compound  space group  functional  E_f [eV per atom]
FrInS2  C2/c  r²SCAN+D3(BJ)  -1.17
CuMn3N4  I4/mmm  r2SCAN  -0.27